First-principles data

NbPt2 (space group Immm) was studied in DFT-PBEsol, where its unit-cell volume equals 93.09 Å³ and its number of atoms in the cell equals 6. Si₆H₂₂N₂O₆P₂ (space group P2₁/c) was studied in MACE-MPA-0+D3(BJ) (machine-learned potential) (remark: doubtful: it relaxed to a cell whose proportions differ from the given one's by over 8%), where its unit-cell volume equals 903.9 Å³, its number of atoms in the cell equals 76 and its volume per atom equals 11.89 Å³. OsRuB₄ (space group Pmm2) was studied in DFT-PBEsol, where its unit-cell volume (Z = 1) equals 53.67 Å³ and its volume per atom equals 8.945 Å³. AgScO₂ (space group P6₃/mmc) was studied in DFT (r2SCAN), where its unit-cell volume (Z = 2) equals 110.8 Å³. LaPt (space group Cmcm) was studied in DFT (r2SCAN), where its unit-cell volume equals 202.2 Å³, its number of formula units Z equals 4 and its volume per atom equals 25.28 Å³. Within DFT (r2SCAN), LuBi2Cu3O3Se3 (space group Pmmn) is found to have a unit-cell volume of 402.2 Å³, a number of formula units Z of 2 and a volume per atom of 16.76 Å³. MgZn2-type KNa₂ was studied in DFT (r2SCAN), where its unit-cell volume (12 atoms) equals 592.4 Å³. Within DFT (r2SCAN), LaOS (space group Cmce) is found to have a unit-cell volume of 469.4 Å³ and a number of formula units Z of 8. YB6 (space group Pm-3m) was studied in DFT (r2SCAN), where its unit-cell volume (7 atoms) equals 68.29 Å³. Ti₂VMoS₈ (space group P3m1) was studied in PBE+D3(BJ), where its unit-cell volume (12 atoms) equals 210.9 Å³. Mg₄SiN₄ (space group Cmcm) was studied in DFT (r2SCAN), where its unit-cell volume equals 405.0 Å³, its number of formula units Z equals 4 and its volume per atom equals 11.25 Å³. Within PBE+U, Ag₂Mn₂Ge₂O₇ (space group Ama2) is found to have a unit-cell volume (52 atoms) of 775.3 Å³.